Ra2BiAt (R-3m); r²SCAN+rVV10; hole mass (in the ab plane) 1.9 m_e; hole mass (along c) 6.6 m_e
Mg5GeBr12 (C2/m); r²SCAN+rVV10; hole mass (at 5° from a) 2.0 m_e; hole mass (along b) 2.1 m_e; hole mass (at 5° from the normal to the ab plane) 12 m_e
CeNiCl6 (P-31m); r²SCAN+U+rVV10; hole mass (in the ab plane) 3.3 m_e; hole mass (along c) 5.9 m_e
LuTeCl (Pmmn); r²SCAN+rVV10; hole mass (along a) 0.20 m_e; hole mass (along b) 0.51 m_e; hole mass (along c) 13 m_e
Cs3Ac2NpS6 (C2/m); r²SCAN+rVV10; hole mass (along a) 25 m_e; hole mass (along b) 34 m_e
Lu5Os2O12 (C2/m); DFT-r2SCAN; hole mass (along a) 7.1 m_e; hole mass (along b) 9.4 m_e
K2Hg(SO4)2 (R-3m); DFT-r2SCAN; hole mass (in the ab plane) 3.5 m_e; hole mass (along c) 7.5 m_e
Ac2SeSF2 (P-3m1); DFT-r2SCAN; hole mass (in the ab plane) 1.3 m_e; hole mass (along c) 0.66 m_e
KBiCd2F8 (Pmmm); DFT-r2SCAN; hole mass (along b) 1.3 m_e; hole mass (along a) 7.5 m_e
Be3(AsO4)2 (C2/c); DFT-r2SCAN; hole mass (at 24° from [10−1]) 7.9 m_e; hole mass (along b) 16 m_e; hole mass (at 7° from [101]) 20 m_e
K2MgV2O7 (P42/mnm); DFT-r2SCAN; hole mass (in the ab plane) 8.2 m_e; hole mass (along c) 3.9 m_e
Rb2CoMnBr6 (P-1); r²SCAN+U+rVV10; hole mass (at 11° from [10−1]) 1.2 m_e; hole mass (at 19° from the normal to the ac plane) 2.0 m_e; hole mass (at 15° from [1−11]) 2.9 m_e
BaWF6 (C2/m); r²SCAN+U; hole mass (at 4° from c) 16 m_e; hole mass (at 4° from the normal to the bc plane) 36 m_e
BaCaMn2Cl8 (P-3); r²SCAN+U+rVV10; hole mass (in the ab plane) 13 m_e
NaAgMoBr6 (P-31c); r²SCAN+U+rVV10; hole mass (in the ab plane) 2.8 m_e; hole mass (along c) 1.0 m_e
Tl3Nd2DySe6 (C2/m); r²SCAN+rVV10; hole mass (normal to the ab plane) 0.18 m_e; hole mass (along a) 0.40 m_e; hole mass (along b) 0.40 m_e
CaAg2HgBr6 (R3); r²SCAN+rVV10; hole mass (in the ab plane) 1.9 m_e; hole mass (along c) 1.4 m_e
Li4MnFe3O8 (C2/m); r²SCAN+U; hole mass (at 21° from the normal to the ab plane) 2.3 m_e; hole mass (along b) 3.9 m_e
LiVO(PO4) (P-1); r²SCAN+U; hole mass (at 11° from [101]) 6.7 m_e; hole mass (at 9° from [1−1−1]) 16 m_e
SbB2O4F (P32); DFT-r2SCAN; hole mass (in the ab plane) 2.4 m_e; hole mass (along c) 2.2 m_e
CuGa3P2Se2 (P-4m2); DFT-r2SCAN; hole mass (in the ab plane) 0.57 m_e; hole mass (along c) 1.2 m_e
ε-Tm2S3; DFT-r2SCAN; hole mass (in the ab plane) 1.2 m_e; hole mass (along c) 1.2 m_e
2H-AgInO2 (P63/mmc); DFT-r2SCAN; hole mass (in the ab plane) 1.8 m_e; hole mass (along c) 2.8 m_e
Sr5Al2Si2N8 (Pbcn); DFT-r2SCAN; hole mass (along c) 1.1 m_e; hole mass (along b) 2.1 m_e; hole mass (along a) 10 m_e